{"compound": "Lu2O2(CN2)", "space_group": "P-3m1, trigonal", "method": "r²SCAN", "magnetic moment [μB/formula unit]": 0.00}
{"compound": "Mg2V2O7", "space_group": "C2/m, monoclinic", "method": "r²SCAN", "magnetic moment [μB/formula unit]": 0.00}
{"compound": "SrMgFe2", "space_group": "Cmcm", "method": "r²SCAN", "remark": "the magnetic order is undecided", "magnetic moment [μB/formula unit]": 0.00}
{"compound": "Gd3Mg3In2Pb", "space_group": "P-62m, hexagonal", "method": "r²SCAN+rVV10", "magnetic moment [μB/formula unit]": 22.10}
{"compound": "V2O2N", "space_group": "C2/c, monoclinic", "method": "r²SCAN", "magnetic moment [μB/formula unit]": 3.0}
{"compound": "NaCuMnS2", "space_group": "P3m1", "method": "r²SCAN+rVV10", "magnetic moment [μB/formula unit]": 0.00}
{"compound": "Lu2CuAl", "space_group": "P4/mmm", "method": "GGA-PBEsol", "magnetic moment [μB/formula unit]": 0.00}
{"compound": "CoTi", "space_group": "Pm-3m", "method": "GGA-PBEsol", "remark": "doubtful", "magnetic moment [μB/formula unit]": 0.74}
{"compound": "Sr2WO5", "space_group": "P21/c", "method": "r²SCAN", "magnetic moment [μB/formula unit]": 0.00}
{"compound": "Be2Ga2S5", "space_group": "P-4, tetragonal", "method": "r²SCAN+rVV10", "magnetic moment [μB/formula unit]": 0.00}
{"compound": "LiVN2", "space_group": "I-42d, tetragonal", "method": "HSE06", "magnetic moment [μB/formula unit]": 0.00}
{"compound": "Sc2CoIn", "space_group": "P4/mmm, tetragonal", "method": "r²SCAN", "magnetic moment [μB/formula unit]": 0.95}
{"compound": "Y2Co2RhSn", "space_group": "C2/m, monoclinic", "method": "r²SCAN", "remark": "doubtful: it relaxed to a cell whose proportions differ from the given one's by over 8%; another spin order may be lower", "magnetic moment [μB/formula unit]": 2.69}
{"compound": "La2VNiO6", "space_group": "R-3, rhombohedral", "method": "r²SCAN", "remark": "not the ground state", "magnetic moment [μB/formula unit]": 3.0}
{"compound": "RbCrS2", "space_group": "R-3m", "method": "r²SCAN", "remark": "the magnetic order is undecided", "magnetic moment [μB/formula unit]": 3.0}
{"compound": "tetragonal SrC2", "method": "HSE06", "magnetic moment [μB/formula unit]": 0.00}